Compound	Space group	Theory	Remark	Result
orthorhombic Na2Ba4Ru2O11 (sodium barium ruthenium oxide)	Amm2	r2SCAN	-	energy above hull 0.0 meV/atom; cohesive energy 4.98 eV/atom; density 5.58 g/cm³
orthorhombic LiAc2NpS5 (lithium actinium neptunium sulfide)	Cmc21	r2SCAN	-	energy above hull 26 meV/atom; cohesive energy 5.33 eV/atom; density 6.45 g/cm³; formation energy with spin-orbit coupling -2.220 eV/atom
triclinic C35H24Cu2N2O14	P-1	r2SCAN+rVV10	-	energy above hull 213 meV/atom; cohesive energy 5.34 eV/atom; density 1.65 g/cm³
monoclinic AcRe2O8Br	C2/m	r2SCAN	-	energy above hull 20 meV/atom; cohesive energy 5.74 eV/atom; density 4.99 g/cm³; formation energy with spin-orbit coupling -2.170 eV/atom
trigonal CsPbHoCl6 (cesium lead holmium chloride)	P312	r2SCAN+rVV10	4f levels left out	energy above hull 59 meV/atom; density 3.64 g/cm³; formation energy with spin-orbit coupling -2.172 eV/atom
rhombohedral intermetallic Cs2KAu3Bi2	R-3m	r2SCAN+rVV10	-	energy above hull 58 meV/atom; cohesive energy 2.76 eV/atom; density 7.65 g/cm³; formation energy with spin-orbit coupling -0.350 eV/atom
orthorhombic Rb2CrCl3F	Immm	r2SCAN+U+rVV10	-	energy above hull 19 meV/atom; density 3.33 g/cm³
trigonal RbSrIrCl6 (rubidium strontium iridium chloride)	P312	r2SCAN+rVV10	-	energy above hull 84 meV/atom; cohesive energy 3.79 eV/atom; density 3.42 g/cm³; formation energy with spin-orbit coupling -1.772 eV/atom